Simulation summary

At the r2SCANh level, Fr2MoAgCl6 (Fm-3m) shows a calculated electronic band gap of 2.50 eV.
At the r2SCAN level, AuHLa (P4/nmm, #129) shows a ratio of absorption cross-section to particle volume for a small sphere suspended in water at wavelengths of 400 to 700 nm of 17 μm²/μm³ and a ratio of absorption cross-section to particle volume for a small sphere suspended in water at wavelengths of 700 to 1350 nm of 9.2 μm²/μm³.
At the r2SCAN+rVV10 level, Cl₅GeKSr (C2/c, #15) shows a mean Bader charge on potassium atoms of 0.88 e, a mean Bader charge on strontium atoms of 1.63 e, a mean Bader charge on germanium atoms of 1.16 e and a mean Bader charge on chlorine atoms of -0.73 e.
At the r2SCAN level, AlIn₂P₃ (I4̄m2, #119) shows a ΔH_f of -0.48 eV per atom.